crystal	space group	functional	result
Ba3CaTi4O12	Im-3m	r2SCAN	unit cell volume 496.7 Å³; number of formula units Z 2
MgPd3B	P4/mbm	r2SCAN	cell volume V 141.5 Å³; number of atoms in the cell 10; volume per atom 14.15 Å³
Cd5STe4	R3m	PET-MAD-S 1.6 (machine-learned potential)	cell volume V (hexagonal axes) 993.1 Å³; number of formula units Z 3; volume per atom 33.10 Å³
HfSnO4	Pnc2	HSE06	cell volume V 144.6 Å³; number of formula units Z 2
ScCrOTe2	P-1	r2SCAN	conventional cell volume (Z = 4) 436.6 Å³
Li4WO5	I4	AM05	unit cell volume (20 atoms) 179.7 Å³
Mg2Zn2S3Te	R3m	BLYP	unit cell volume (hexagonal axes) 601.8 Å³; number of formula units Z 3
Ta	P6/mmm	r2SCAN	unit-cell volume 130.6 Å³; number of atoms in the cell 7; volume per atom 18.66 Å³